Sr3Mg4Ge4 (Immm); DFT-r2SCAN; interband ε2 (3 eV) 22; interband ε2 (5 eV) 5.1
Ni3ZnSi5 (C2/c); DFT-r2SCAN; volume 13 Å³ per atom
BiLiPd4 (C2/m); DFT-r2SCAN; net moment 0.0 μB per atom
Ga5Mn2Sc (I4/mmm); DFT-r2SCAN; largest atomic moment 3.40 μB; magnetisation 0.00 T; size of the spin polarisation at Fermi level 0.00 %; lead of parallel spins over the best other order -13 meV per magnetic atom
SrInNb2O6 (Fm-3m); DFT-r2SCAN; shear modulus 97 GPa; Young's modulus 249 GPa
Mg2Ge(111) with a trigonal Pr2O3(0001) overlayer; r2SCAN+rVV10; work of separation 1.04 J/m²; shortest distance across 2.00 Å; interface dipole -0.15 eV
Rb3CmF8 (I4/mmm); DFT-r2SCAN; theoretical band gap 0.2 eV
O3PuRb2 (C2/m); DFT-r2SCAN; sizes of spin moments (with spin-orbit coupling, Pu) 3.46 μB; net spin moment (with spin-orbit coupling) 3.86 μB per formula unit
BaCu2Te2 (Pnma); r2SCAN+rVV10; density 6.78 g/cm³; energy above competing phases 18 meV/atom; cohesive energy 3.95 eV/atom
MnZn7 (Fm-3m); DFT-r2SCAN; volume 14 Å³ per atom
CaMgSn (P-62m), Sn-119 Mossbauer data; DFT-r2SCAN; mean isomer shift against CaSnO3 or SnO2 1.79 mm/s
Fe2Si2Y (001) surface (I4/mmm), top layer half a plane of Y, then Si; DFT-r2SCAN; moment within spheres of topmost atoms (Fe) 2.56 μB
F3O3Ru2 (R-3); DFT-r2SCAN; bulk over shear modulus 1.45; longitudinal sound speed 5.44 km/s; transverse sound speed 3.26 km/s; mean sound speed 3.61 km/s; Debye temperature 463 K; minimum lattice thermal conductivity 1.2 W/(m K)
Ba2GePt (P2_1/m); DFT-HSE06; theoretical band gap 0.0 eV
H6MoNi (R-3m); WC; density of states within about 0.2 eV of the Fermi level 0.348 states/eV per atom
Mo4TaW3 (Pmm2); r2SCAN+D3(BJ)-ATM; volume 16 Å³ per atom
O4Rb3Rh2 (Cmcm); r2SCAN shifted to the HSE06 gap; refractive index at long wavelengths 2.92; electronic permittivity 8.53; birefringence at long wavelengths 2.145; birefringence at 589 nm 1.087; onset of direct absorption at 1 per μm 1.58 eV; theoretical onset above band gap 0.04 eV
BeCd2S4Zn (R3m), +2.4% uniaxial strain along [11-20]; DFT-r2SCAN; lowest optical phonon at the zone centre (negative if imaginary) 32.00 cm⁻¹; mean electronic relative permittivity 5.375; long-wavelength refractive index (mean over directions) 2.318
Ca4N4Si (P2_1/c), Si interstitial, in the growth that favours it most; r2SCAN with HSE06 band edges (remark: further charges may be stable); formation energy with Fermi level in mid gap 3.15 eV
CuH3Na2 (Cmce), Cu-on-Na antisite, site 8f at 0 0.05 0.15; r2SCAN with HSE06 band edges; unpaired electrons (charge +1) 1; unpaired electrons (charge 0) 0.00; unpaired electrons (charge -2) 0.00
PuSn3 (111) surface (Pm-3m), top layer PuSn3, then PuSn3; DFT-r2SCAN; outer atoms move out from slab middle (Sn) 0.07 Å; outer atoms move out from slab middle (Pu) -0.13 Å
GaAlB2P4 (Pm), neutral Al-on-Ga antisite, 64-atom cell; DFT-r2SCAN; mean outward shift of the defect site's first shell of neighbours 0.003 Å; largest shift of a host atom 0.014 Å
Ba6Ge2In (Immm); DFT-r2SCAN; mean Bader charge (Ba) 0.97 e; mean Bader charge (In) -1.89 e; mean Bader charge (Ge) -1.76 e
K2SbTe4Tm (P2/m); r2SCAN+rVV10; distance to the next valence band 0.26 eV
orthorhombic cesium lead bromide, conduction electrons; r2SCAN + spin-orbit coupling; Seebeck coefficient at 900 K (doping 1e+18 per cm³) -670 μV/K; Seebeck coefficient at 900 K (doping 1e+19 per cm³) -471 μV/K; Seebeck coefficient at 900 K (doping 1e+20 per cm³) -274 μV/K; Seebeck coefficient at 900 K (doping 1e+21 per cm³) -94 μV/K
La2MnO6Zn (C2/m); r2SCAN+U (remark: without LO-TO splitting); top optical phonon 688 cm⁻¹
a-Si0.5Ti0.5O1.22N0.52/4H-SiC heterojunction; r2SCAN with hybrid band edges (remark: a learned potential made the glass; this method failed a lab check: barrier for electrons); electron barrier 0.162 eV
Ca2Ge4IrPt (Amm2); DFT-r2SCAN; reflectance (450 nm) 42 %; reflectance (550 nm) 43 %; reflectance (633 nm) 44 %; reflectance (650 nm) 44 %
Fe2Co3Ge (P-3m1); r2SCAN + spin-orbit coupling; spin magnetisation 1.84 T
Ge2NaO6V (C2/c); r2SCAN+U; mean spins with what they induce (V) 2 μB
AsLiSr (P4/nmm), on the lattice of LiSrP; GAM; lowest optical phonon at the zone centre (negative if imaginary) 90.30 cm⁻¹
monocalcium phosphate (CaH4P2O8) (P-1), p-type conduction; HSE06 + spin-orbit coupling (remark: The holes are so heavy that they may hop rather than move in bands, which the calculation assumes); Seebeck coefficient at 600 K (doping 1e+18 per cm³) 810 μV/K; Seebeck coefficient at 600 K (doping 1e+19 per cm³) 611 μV/K; Seebeck coefficient at 600 K (doping 1e+20 per cm³) 413 μV/K; Seebeck coefficient at 600 K (doping 1e+21 per cm³) 216 μV/K